Calculated properties

We ran r2SCAN+rVV10 on BaPtAuBiSb (P21/m) and found that its unit cell volume is 259.7 Å³ and its number of formula units Z is 2.
When monoclinic K₃BaAc₂O₆ (C2/m) is calculated with DFT-r2SCAN, the unit cell volume is 487.9 Å³, the number of atoms in the cell is 24 and the volume per atom is 20.33 Å³.
When Li3AlN2 (Pn-3m) is calculated with DFT-r2SCAN, the unit cell volume is 100.2 Å³ and the number of atoms in the cell is 12.
We ran DFT-r2SCAN on monoclinic Zn₃Cd₂S₃Se₂ (Cm) and found that its unit cell volume is 460.0 Å³ and its number of atoms in the cell is 20.
We ran DFT-r2SCAN on monoclinic Ti₇O₁₃ (C2/m) and found that its unit cell volume (80 atoms) is 893.6 Å³.
We ran DFT-r2SCAN on cubic LiGdNiPb (F4̄3m) and found that its unit cell volume (16 atoms) is 293.4 Å³.
When Ag2SeS (R-3m) is calculated with DFT-PBEsol, the unit cell volume (hexagonal axes) is 221.8 Å³, the number of atoms in the cell is 12 and the volume per atom is 18.48 Å³.
We ran DFT (LDA) on trigonal In₅AlAs₆ (P3m1) and found that its unit cell volume is 316.4 Å³ and its number of atoms in the cell is 12.
We ran DFT-r2SCAN on orthorhombic strontium peroxide (SrO₂) (Pna2₁) and found that its unit cell volume is 176.6 Å³, its number of formula units Z is 4 and its volume per atom is 14.72 Å³.
We ran DFT (LDA) on monoclinic Pb₂Ge₃Si₃ (Pm) and found that its unit cell volume (8 atoms) is 201.9 Å³ and its volume per atom is 25.24 Å³.
We ran DFT-PBE on cubic KLaTe₂ (Fd3̄m) and found that its unit cell volume (64 atoms) is 2516 Å³.
We ran DFT (LDA) on ThCr2Si2-type BaRu2As2 (I4/mmm) and found that its unit cell volume is 203.3 Å³ and its number of formula units Z is 2.